First-principles data

| formula | space group | theory | volume of the conventional unit cell (Z = 4) [Å³] |
|---|---|---|---|
| CrSe₂ | Pa3̄, no. 205 | PBEsol | 213.5 |